Calculated properties

crystal; space group; functional; result
MnTc2N3; P4/mmm; DFT (r2SCAN); conventional cell volume (Z = 1) 63.30 Å³
ZrPd2Si2 (zirconium palladium silicide); I4/mmm; PET-OMAD-S (machine-learned potential); "conventional cell volume 154.7 Å³; number of formula units Z 2"
MgCd2ZnO4 (magnesium cadmium zinc oxide); R3m; hybrid DFT (HSE06); "conventional cell volume (hexagonal axes, 24 atoms) 336.4 Å³; volume per atom 14.02 Å³"
Mn12Ru17 intermetallic; I-43m; DFT (r2SCAN); "conventional cell volume 773.1 Å³; number of atoms in the cell 58"
CsScSn2Cl8 (cesium scandium tin chloride); P-3; r2SCAN+rVV10; "conventional cell volume 351.2 Å³; number of formula units Z 1"
Zr2Sc2SeS5; Pm; SevenNet-0 (machine-learned potential); conventional cell volume (10 atoms) 227.0 Å³
AlBi2O4F; C2/m; SevenNet-0 (machine-learned potential); "conventional cell volume (16 atoms) 240.1 Å³; volume per atom 15.01 Å³"
CrIn24As7Te24; Cm; r2SCAN+rVV10; "conventional cell volume 3709 Å³; number of atoms in the cell 112"
Li2MnV3O8; P63mc; MACE-MPA-0 (machine-learned potential); "conventional cell volume 305.4 Å³; number of formula units Z 2; volume per atom 10.91 Å³"
IrCu7Zn4 intermetallic; P-1; DFT (r2SCAN); conventional cell volume (12 atoms) 148.7 Å³
Fe4Ni8In3Ga intermetallic; Pm-3m; MACE-MPA-0 (machine-learned potential); "conventional cell volume 213.6 Å³; number of atoms in the cell 16; volume per atom 13.35 Å³"
VSbO4; Pna21; r2SCAN+rVV10; conventional cell volume (24 atoms) 292.6 Å³
Co3Te4 (cobalt telluride); Fd-3m; MACE-MPA-0 (machine-learned potential); "conventional cell volume 1180 Å³; number of atoms in the cell 56"
Ti3B4 (titanium boride); Immm; hybrid DFT (HSE06); "conventional cell volume 133.7 Å³; number of atoms in the cell 14; volume per atom 9.549 Å³"
HgAs2; C2/m; rev-vdW-DF2; "conventional cell volume 148.7 Å³; number of atoms in the cell 6; volume per atom 24.78 Å³"
VPdAu intermetallic; I4mm; DFT (PBEsol); "conventional cell volume (Z = 2) 88.38 Å³; volume per atom 14.73 Å³"
Sn4SSe3; Pm; vdW-DF-cx; conventional cell volume (8 atoms) 210.2 Å³
ZrRhBi intermetallic; F-43m; DFT (r2SCAN); "conventional cell volume 262.9 Å³; number of formula units Z 4"
Bi; C2/m; DFT (PBE); conventional cell volume (4 atoms) 136.2 Å³
PdNiSi4 (palladium nickel silicide); R-3m; PET-OMat-S (machine-learned potential); conventional cell volume (hexagonal axes, Z = 3) 267.1 Å³
NiTa2O6; P42/mnm; DFT-LDA; "conventional cell volume 195.3 Å³; number of formula units Z 2"
VFe2SnPb2 intermetallic; Amm2; DFT (PBEsol); "conventional cell volume 228.4 Å³; number of atoms in the cell 12"
TiBaAs2O8; P-3; hybrid DFT (HSE06); "conventional cell volume 176.4 Å³; number of atoms in the cell 12"
Na2SO3; P-3; HSEsol; conventional cell volume (Z = 2) 153.8 Å³
Ru6CoAl; Pm-3; DFT (PBEsol); "conventional cell volume (Z = 1) 107.0 Å³; volume per atom 13.38 Å³"
CaZr2Ir2 intermetallic; I4/mmm; DFT (r2SCAN); conventional cell volume (Z = 2) 224.1 Å³
La12AlGe8Si3; Amm2; DFT (r2SCAN); conventional cell volume (Z = 2) 1292 Å³
In2CO; P3m1; SevenNet-l3i5 (machine-learned potential); "conventional cell volume 67.27 Å³; number of atoms in the cell 4"
CoF2; P42/mnm; DFT (r2SCAN); conventional cell volume (6 atoms) 69.11 Å³
Mg3Y2Au2 intermetallic; Cmmm; DFT (PBEsol); "conventional cell volume 328.7 Å³; number of atoms in the cell 14"
CsRbKI3 (cesium rubidium potassium iodide); P21/m; r2SCAN+rVV10; conventional cell volume (Z = 2) 597.6 Å³
TlNb6Se8; P-3; DFT (r2SCAN); conventional cell volume (15 atoms) 312.3 Å³